InGaSe2 [P63mc]; r2SCAN with independent particles and HSE06's gap; polarization anisotropy of the absorption onset 1.05 eV; IPA optical dielectric constant 7.59; theoretical maximum solar cell efficiency for a film 500 nm thick 26.0 %; absorption coefficient at 589 nm 1.98 per μm
SnNbO₃F [P2₁/c], gap: HSE06, wavelength: 589, thickness: 500; r2SCAN with independent particles and HSE06's gap; polarization anisotropy of the absorption onset 0.22 eV; absorption coefficient at 589 nm 0.00 per μm; theoretical maximum solar cell efficiency for a film 500 nm thick 3.9 %; IPA optical dielectric constant 4.92; V_d 13.1